First-principles data

otavite (cadmium carbonate) (space group R-3c, #167) by PET-OMAD-S (machine-learned potential) => unit-cell volume (hexagonal axes, 30 atoms) 343.0 Å³, volume per atom 11.43 Å³
Pd2AsTe (space group P21/c, #14) by r2SCAN+D3(BJ) => unit-cell volume 308.4 Å³, number of atoms in the cell 16, volume per atom 19.27 Å³
Cs2AuI7 (space group I4/mmm, #139) by r2SCAN+rVV10 => volume of the unit cell 917.2 Å³, number of formula units Z 2
InGa2Te2Se (space group Cm, #8) by rev-vdW-DF2 => unit cell volume (24 atoms) 739.2 Å³
MgV2Rh3 (space group P4/mmm, #123) by HISS => unit-cell volume 83.37 Å³, number of formula units Z 1, volume per atom 13.89 Å³
NaW2S4 (space group P2/m) by MACE-MPA-0 (machine-learned potential) => unit cell volume (Z = 1) 133.6 Å³, volume per atom 19.08 Å³
ScInP2 (space group P3m1, #156) by r2SCAN+rVV10 => volume of the unit cell (Z = 1) 89.56 Å³
Mg2CoBr6 (space group P-31m, #162) by r2SCAN+rVV10 => cell volume V 231.4 Å³, number of atoms in the cell 9
Ti2Au2AlTl (space group P-4m2, #115) by MS0 => unit cell volume 118.0 Å³, number of formula units Z 1, volume per atom 19.67 Å³
TaPt (space group Pmma) by MACE-MPA-0 (machine-learned potential) => conventional cell volume 65.67 Å³, number of atoms in the cell 4, volume per atom 16.42 Å³
Ba2BiI (space group P4/mmm, #123) by WC => unit cell volume (4 atoms) 170.0 Å³
Ag3VTe4 (space group P-43m) by r²SCAN => cell volume V (Z = 1) 262.9 Å³, volume per atom 32.86 Å³
Ni5PdSi3 (space group Amm2) by PBEsol => cell volume 203.6 Å³, number of atoms in the cell 18
MgAg2SnSe4 (space group I-42m, #121) by AM05 => unit cell volume 432.7 Å³, number of atoms in the cell 16, volume per atom 27.05 Å³
Mg5HgS4Se2 (space group P3m1) by MACE-MPA-0 (machine-learned potential) => volume of the unit cell 301.8 Å³, number of atoms in the cell 12, volume per atom 25.15 Å³
K2Sn3S6 (space group C2/m, #12) by r2SCAN+rVV10 => unit cell volume (22 atoms) 579.5 Å³, volume per atom 26.34 Å³